Calculated properties

Calculations on NbIrCoAl (F$\bar{4}$3m, No. 216) with optB86b-vdW+SOC yield a DOS within ~0.2 eV of E$_{F}$ of 0.322 states/eV per atom, a highest spin magnetic moment among all atomic sites of 1.485 μB and a maximum magnitude of the site-projected orbital moment of 0.027 μB. Calculations on PdPt$_{5}$B$_{2}$ (Immm, No. 71) with DFT-r2SCAN yield a DOS within ~0.2 eV of E$_{F}$ of 0.484 states/eV per atom, a modulus of rigidity (Hill average) of 58.85 GPa, a Young's modulus (Voigt–Reuss–Hill average) of 163.2 GPa, a ν (Hill average) of 0.387, a polycrystalline longitudinal elastic wave velocity v$_{l}$ of 4.332 km s⁻¹ and a shear sound speed (polycrystalline) of 1.863 km s⁻¹. With r2SCAN + spin-orbit coupling, we obtain for electrons in half-Heusler TiPtGe (F-43m) (remark: The undoped crystal's own electrons and holes change the coefficient by 10 μV/K or more up to 10¹⁹ per cm³ at 900 K, and the second set's often at heavier doping and lower temperature too. Those values hang on the gap, and on giving electrons and holes the same relaxation time) an absolute Seebeck coefficient S(T = 900 K) at doping level N = 1e+18 cm⁻³ of -351 uV/K, an absolute Seebeck coefficient S(T = 900 K) at doping level N = 1e+19 cm⁻³ of -550 uV/K, an absolute Seebeck coefficient S(T = 900 K) at doping level N = 1e+20 cm⁻³ of -369 uV/K and an absolute Seebeck coefficient S(T = 900 K) at doping level N = 1e+21 cm⁻³ of -206 uV/K. With DFT-r2SCAN, we obtain for Ca6ZrS8 (Fm-3m) an average Bader charge of Ca of 1.52 e, an average Bader charge of Zr of 2.24 e and an average Bader charge of S of -1.42 e. Calculations on ErPdSb (F$\bar{4}$3m, No. 216) with B3LYP (remark: 4f levels left out) yield a calculated smallest valence-to-conduction band separation at the same k-point of 1.39 eV. Calculations on CaGeO$_{3}$ (I4$_{1}$/a, No. 88) with DFT-r2SCAN yield a bulk modulus K of 129 GPa. In the lab, it shows a bulk modulus of 124 GPa (garnet). Calculations on Nd$_{9}$Th (P4/m, No. 83) with linear response in r2SCAN yield an electron-phonon mass enhancement parameter λ of 1.07. Calculations on K$_{6}$InTe$_{4}$Cl (P6$_{3}$mc, No. 186) with r2SCAN+rVV10 yield an energy above the convex hull of 0.0 meV/atom, a cohesive energy of 2.97 eV atom⁻¹, a mass per unit volume of 3.39 g/cm3 and a formation enthalpy with spin-orbit coupling of -1.337 eV atom⁻¹. Calculations on double perovskite MgLa$_{2}$GeO$_{6}$ (-2% biaxial strain in the (0001) plane) with DFT-PBEsol yield a total energy per atom referenced to zero strain of 10.68 meV/atom and a direction-averaged in-plane stress σ$_{ip}$ (positive for tension) of -7.249 GPa. Calculations on AgAl$_{3}$As$_{2}$Se$_{2}$ (P$\bar{4}$m2, No. 115) (at 600 K) with DFT-r2SCAN yield a phonon thermal conductivity in the a direction inside one 100 nm grain of 1.5 W/(m K), a b-axis lattice thermal conductivity of a single 100 nm grain of 1.5 W/(m K) and an intragranular κ$_{lat}$ along the c axis (grain size 100 nm) of 0.39 W/(m K). With DFT-r2SCAN, we obtain for Ca$_{8}$Cu$_{3}$In$_{4}$N$_{5}$ (Immm, No. 71) a mean atomic volume of 20 Å3/atom. Calculations on MgPt$_{4}$ (I4/m, No. 87) with DFT-r2SCAN yield a shortest Mg–Pt distance of 2.76 angstrom. Calculations on Sr$_{4}$SiAs$_{4}$ (P4$_{2}$/nmc, No. 137) with r2SCAN+rVV10 yield a mean atomic volume of 29 Å3/atom. With r2SCAN + spin-orbit coupling, we obtain for hole-type charge carriers in Sn$_{2}$Sb$_{2}$Te$_{5}$ (P$\bar{3}$m1, No. 164) (remark: The undoped crystal's own electrons and holes change the coefficient by 10 μV/K or more up to 10¹⁸ per cm³ at 300 K, up to 10¹⁹ at 600 K and up to 10²⁰ at 900 K, and the second set's often at heavier doping and lower temperature too. Those values hang on the gap, and on giving electrons and holes the same relaxation time. r2SCAN usually makes a gap too narrow. HSE06 gives these bands a gap of 0.15 eV) an absolute Seebeck coefficient S(T = 900 K) at doping level N = 1e+18 cm⁻³ of 132 uV/K, an absolute Seebeck coefficient S(T = 900 K) at doping level N = 1e+19 cm⁻³ of 157 uV/K and an absolute Seebeck coefficient S(T = 900 K) at doping level N = 1e+20 cm⁻³ of 214 uV/K. Calculations on KU(PO$_{4}$)$_{2}$ (R$\bar{3}$, No. 148) with r2SCAN+U yield an enthalpy of formation of -2.8 eV atom⁻¹. With DFT-r2SCAN, we obtain for LuBiV$_{2}$O$_{8}$ (I$\bar{4}$m2, No. 119) a V$_{zz}$(Lu) of 6.99 ×10²¹ V/m², a Lu quadrupolar asymmetry parameter η$_{Q}$ of 0.00, a Lu quadrupolar coupling magnitude of 590 MHz, a highest ν$_{NQR}$(Lu) of 126 MHz, a V$_{zz}$(Bi) of 13.2 ×10²¹ V/m² and a Bi quadrupolar asymmetry parameter η$_{Q}$ of 0.00.